First-principles data

C20H22O4 (C2, no. 5) by r2SCAN+rVV10 -> elastic constant (C11) 15.6 GPa, elastic constant (C12) 8.1 GPa, elastic constant (C13) 11.6 GPa, elastic constant (C22) 20.9 GPa, elastic constant (C23) 5.7 GPa, elastic constant (C33) 19.6 GPa
Ti3SnC2 MAX phase (P63/mmc, no. 194) by r2SCAN -> electrons per atom (filled shells, Ti 3d) 2.8, band centre from the Fermi level (filled shells, Ti 3d) -2.91 eV, electrons per atom (filled shells, Sn 5s) 1.4, band centre from the Fermi level (filled shells, Sn 5s) -7.85 eV, electrons per atom (filled shells, Sn 5p) 2.9, electrons per atom (filled shells, C 2p) 3.4
KRbCrH5 (Pmmm, no. 47) by PBEsol+DMFT (remark: not the ground state) -> largest lasting moment of a d shell in the paramagnet 3.339 μB, largest instantaneous moment of a d shell 3.513 μB
TiPd6Cu (P4/mmm, no. 123) by r2SCAN -> mean Bader charge (Ti) 1.61 e, mean Bader charge (Pd) -0.31 e, mean Bader charge (Cu) 0.28 e
IrInO4 (I41md, no. 109), neutral In vacancy, 24-atom simulation cell by r2SCAN -> density of states within about 0.4 eV of the Fermi level 0.595 states/eV per atom
CaPd2Au3 (P6/mmm) by r2SCAN -> reflectance (450 nm) 51 %, reflectance (550 nm) 50 %, reflectance (633 nm) 57 %, reflectance (650 nm) 57 %
Ca2Au4Ga3Ge (P-4m2, no. 115) by r2SCAN -> mean Bader basin volume (Ca) 14.6 Å³, mean Bader basin volume (Au) 26.5 Å³, mean Bader basin volume (Ga) 16.4 Å³, mean Bader basin volume (Ge) 19.3 Å³
K2LaNb6Cl18 (R-3, no. 148) by r2SCAN -> effective density of valence states at 300 K 7.7e+20 per cm³, distance to the next valence band of its spin 0.79 eV, distance to the valence top of the other spin 0.84 eV